Computed values

monoclinic InAg2Sr2 (space group C2/c, no. 15) was studied in r²SCAN, where its reflectivity for light of wavelength 450 nm equals 61 %, its reflectivity for light of wavelength 550 nm equals 67 %, its reflectivity for light of wavelength 633 nm equals 67 % and its reflectivity for light of wavelength 650 nm equals 67 %. Ti2TaGe6 (space group C222) was studied in r²SCAN, where its reflectivity for light of wavelength 450 nm equals 56 %, its reflectivity for light of wavelength 550 nm equals 56 %, its reflectivity for light of wavelength 633 nm equals 56 % and its reflectivity for light of wavelength 650 nm equals 56 %. tetragonal SnGaPd2Sr (space group P4/nmm, no. 129) was studied in r²SCAN, where its reflectivity for light of wavelength 450 nm equals 48 %, its reflectivity for light of wavelength 550 nm equals 64 %, its reflectivity for light of wavelength 633 nm equals 69 % and its reflectivity for light of wavelength 650 nm equals 68 %. ZnGaAl14 (space group Amm2) was studied in r²SCAN, where its reflectivity for light of wavelength 450 nm equals 92 %, its reflectivity for light of wavelength 550 nm equals 92 %, its reflectivity for light of wavelength 633 nm equals 92 % and its reflectivity for light of wavelength 650 nm equals 92 %. Within r²SCAN, orthorhombic Sn2NiMg (space group Cmcm, no. 63) is found to have a reflectivity for light of wavelength 450 nm of 58 %, a reflectivity for light of wavelength 550 nm of 60 %, a reflectivity for light of wavelength 633 nm of 62 % and a reflectivity for light of wavelength 650 nm of 63 %. Y2Cu3Au (space group Fmmm) was studied in r²SCAN, where its reflectivity for light of wavelength 450 nm equals 41 %, its reflectivity for light of wavelength 550 nm equals 71 %, its reflectivity for light of wavelength 633 nm equals 77 % and its reflectivity for light of wavelength 650 nm equals 77 %. Y3InN2 (space group P63/mmc) was studied in r²SCAN, where its reflectivity for light of wavelength 450 nm equals 25 %, its reflectivity for light of wavelength 550 nm equals 45 %, its reflectivity for light of wavelength 633 nm equals 55 % and its reflectivity for light of wavelength 650 nm equals 55 %. tetragonal FeCaBN (space group P4/nmm, no. 129) was studied in r²SCAN, where its reflectivity for light of wavelength 450 nm equals 30 %, its reflectivity for light of wavelength 550 nm equals 36 %, its reflectivity for light of wavelength 633 nm equals 34 % and its reflectivity for light of wavelength 650 nm equals 33 %. Within r²SCAN, orthorhombic ZnCu3 (space group Imm2, no. 44) is found to have a reflectivity for light of wavelength 450 nm of 65 %, a reflectivity for light of wavelength 550 nm of 78 %, a reflectivity for light of wavelength 633 nm of 84 % and a reflectivity for light of wavelength 650 nm of 85 %. Rh2IrAl8 (space group Cm) was studied in r²SCAN, where its reflectivity for light of wavelength 450 nm equals 46 %, its reflectivity for light of wavelength 550 nm equals 47 %, its reflectivity for light of wavelength 633 nm equals 47 % and its reflectivity for light of wavelength 650 nm equals 48 %. Within r²SCAN, monoclinic SnPd3Mg (space group C2/c, no. 15) is found to have a reflectivity for light of wavelength 450 nm of 41 %, a reflectivity for light of wavelength 550 nm of 53 %, a reflectivity for light of wavelength 633 nm of 64 % and a reflectivity for light of wavelength 650 nm of 65 %. Within r²SCAN, KSrB12 (space group Fm-3m) is found to have a reflectivity for light of wavelength 450 nm of 27 %, a reflectivity for light of wavelength 550 nm of 13 %, a reflectivity for light of wavelength 633 nm of 6 % and a reflectivity for light of wavelength 650 nm of 4 %. cubic AgMgSrBa (space group F-43m, no. 216) was studied in r²SCAN, where its reflectivity for light of wavelength 450 nm equals 54 %, its reflectivity for light of wavelength 550 nm equals 45 %, its reflectivity for light of wavelength 633 nm equals 30 % and its reflectivity for light of wavelength 650 nm equals 30 %. Within r²SCAN, tetragonal Pd4Mg8La (space group I4/mmm, no. 139) is found to have a reflectivity for light of wavelength 450 nm of 54 %, a reflectivity for light of wavelength 550 nm of 70 %, a reflectivity for light of wavelength 633 nm of 74 % and a reflectivity for light of wavelength 650 nm of 75 %. Within r²SCAN, hexagonal NiSc2 (space group P-62m, no. 189) is found to have a reflectivity for light of wavelength 450 nm of 47 %, a reflectivity for light of wavelength 550 nm of 44 %, a reflectivity for light of wavelength 633 nm of 46 % and a reflectivity for light of wavelength 650 nm of 46 %. Within r²SCAN, hexagonal SnZnPr (space group P63/mmc, no. 194) is found to have a reflectivity for light of wavelength 450 nm of 50 %, a reflectivity for light of wavelength 550 nm of 47 %, a reflectivity for light of wavelength 633 nm of 51 % and a reflectivity for light of wavelength 650 nm of 52 %.